Computed values

TaNbPt4Al6 (I4/mmm) / DFT-LDA / unit-cell volume 356.8 Å³ / number of formula units Z 2
InN2TiW (P4/nmm) / r²SCAN / conventional cell volume 130.3 Å³ / number of atoms in the cell 10